Calculated properties

## Y2Ag2Te (Amm2)
hybrid DFT (HSE06) results
volume of the conventional unit cell: 266.6 Å³
number of formula units Z: 2

## tetragonal Li$_3$PS$_4$ (I$\bar{4}$2m, #121)
MACE-MPA-0 (machine-learned potential) results
volume of the conventional unit cell (Z = 2): 315.7 Å³

## orthorhombic Lu$_2$TiO$_5$ (Cmcm, #63)
DFT (r2SCAN) results
volume of the conventional unit cell: 443.5 Å³
number of formula units Z: 4
volume per atom: 13.86 Å³

## orthorhombic MoFe$_{14}$Al (Cmmm, #65)
DFT (r2SCAN) results
volume of the conventional unit cell (32 atoms): 385.9 Å³

## Y3Cu3Sb4 (I-43d)
DFT (PBEsol) results
volume of the conventional unit cell (Z = 4): 844.8 Å³

## trigonal Ga$_4$N$_3$Sb (P3m1, #156)
hybrid DFT (HSE06) results
volume of the conventional unit cell (8 atoms): 122.3 Å³

## rhombohedral Li$_2$Lu$_2$Pd$_2$SiGe (R3m, #160)
hybrid DFT (HSE06) results
volume of the conventional unit cell (hexagonal axes): 389.6 Å³
number of formula units Z: 3

## monoclinic HfTaSe$_4$ (C2/m, #12)
PBE+D3(BJ) results
volume of the conventional unit cell (12 atoms): 268.8 Å³

## monoclinic MgMoO$_4$ (P2$_1$/c, #14)
r2SCANh+SOC results
volume of the conventional unit cell: 635.8 Å³
number of atoms in the cell: 24
volume per atom: 26.49 Å³

## tetragonal Th$_2$RuN$_2$ (I4/mmm, #139)
DFT (PBEsol) results
volume of the conventional unit cell: 161.8 Å³
number of formula units Z: 2

## hexagonal Pr$_3$Ga$_3$Ge$_2$O$_{10}$S$_3$ (P$\bar{6}$2c, #190)
DFT (LDA) results
volume of the conventional unit cell: 626.2 Å³
number of atoms in the cell: 42
volume per atom: 14.91 Å³

## tetragonal LaOsSi$_3$ (I4mm, #107)
DFT (PBEsol) results
volume of the conventional unit cell (Z = 2): 179.4 Å³